DFT-r2SCAN run on Cu2LuSi2(001) (I4/mmm, #139), terminated by 2 Cu, with Si beneath and, on the other side, Si-terminated, with Lu beneath finished: mean surface energy = 1.97 J/m², mean tensile surface stress averaged over directions = 1.0 N/m
DFT-r2SCAN run on Ga3Co2Ca(001) (Cmcm, #63), CaGa3-terminated, with 2 Co beneath and, on the other side, terminated by 2 Co, with CaGa3 beneath finished: mean surface energy = 1.52 J/m², mean tensile surface stress averaged over directions = 0.8 N/m